Calculated properties

Compound & Space group & Method & Result \\
\hline
ZnGa$_2$ intermetallic & P4/mmm, tetragonal & DFT (PBE) & volume of the conventional unit cell 54.81 Å³; number of atoms in the cell 3 \\
15R-SiC & - & RPBE & unit cell volume (hexagonal axes) 318.8 Å³; number of formula units Z 15; volume per atom 10.63 Å³ \\
hafnium titanium tantalum germanide (HfTiTa$_2$Ge$_2$) & P4mm, tetragonal & HISS & volume of the conventional unit cell (6 atoms) 104.9 Å³; volume per atom 17.48 Å³ \\
titanium indium germanide (TiIn$_2$Ge) & P2$_1$/c, monoclinic & DFT (r2SCAN) & unit cell volume (80 atoms) 1722 Å³ \\